First-principles data

- yttrium iron garnet (Y3Fe5O12): r2SCAN+U and HSE06 static dielectric constant κ 16; vs expt.: static permittivity 15 (garnet, commercial microwave garnet)